First-principles data

r2SCAN gives Sr2Mg6IrPt in Fm-3m, #225 a formation energy of -0.35 eV atom⁻¹.

PBEsol gives In7As3Sb4 in R3m a compression modulus of 47 GPa.

HSE06 with spin–orbit coupling predicts that electrons in PtP2S6 in C2 has a maximum power factor per unit relaxation time (PF/τ) at 300 K of 18 ×10¹⁰ W/(m K² s), a maximum power factor per unit relaxation time (PF/τ) at 600 K of 32 ×10¹⁰ W/(m K² s) and a maximum power factor per unit relaxation time (PF/τ) at 900 K of 35 ×10¹⁰ W/(m K² s).

r2SCAN+rVV10 predicts that RbMnP in P4/nmm, #129 has an elastic tensor component C11 of 83.3 GPa, an elastic tensor component C12 of 4.0 GPa, an elastic tensor component C13 of 16.6 GPa, an elastic tensor component C33 of 33.3 GPa, an elastic tensor component C44 of 14.0 GPa and an elastic tensor component C66 of 36.5 GPa.

r2SCAN+rVV10 gives cubic perovskite CsCdBr3 in Pm-3m a Cs 5p orbital occupancy per atom of 6.0, a centre of gravity of the occupied Cs 5p states with respect to the top of the valence band of -6.47 eV, a Cd 4d orbital occupancy per atom of 10, a centre of gravity of the occupied Cd 4d states with respect to the top of the valence band of -7.29 eV, a Br 4p orbital occupancy per atom of 5.7 and a centre of gravity of the occupied Br 4p states with respect to the top of the valence band of -1.17 eV.

r2SCAN gives V2FeRu in P4/mmm, #123 a plasma energy of 4.43 eV, an rms Fermi velocity ⟨v_F²⟩^(1/2) of 3.07 ×10⁵ m/s, a ρλ of 8.54 ×10⁻¹⁶ Ω m², a minimum plasma energy ħω_p of 4.22 eV, a max. plasma freq. of 4.53 eV and a resistivity × MFP along the best axis of 8.20 ×10⁻¹⁶ Ω m².

PBEsol gives Pt4Cu3Sn in I4/mmm an elastic constant C33 of 254.1 GPa, an elastic constant C44 of 89.47 GPa, a Voigt-Reuss-Hill Poisson ratio ν_VRH of 0.357, a vL (polycrystal) of 4.392 km s⁻¹, a transverse elastic wave velocity in the polycrystal of 2.071 km s⁻¹ and a Debye temperature ΘD from the average sound velocity of 286.6 K.

r2SCAN predicts that the Zr2SnC MAX phase (10-10) surface (top layer Sn (out of Zr2Sn), then 2 Zr (out of Zr2Sn) and 2 C) has an E_surf of 1.58 J/m^2.